First-principles data

According to PBE+U, tetragonal Ba₂VO₃F (space group P4/nmm, #129) has a cell volume of 228.2 Å³, a number of atoms in the cell of 14 and a volume per atom of 16.30 Å³.
According to r2SCAN+rVV10, trigonal Si₂O₃I₂ (space group P321, #150) has a cell volume (Z = 1) of 189.4 Å³.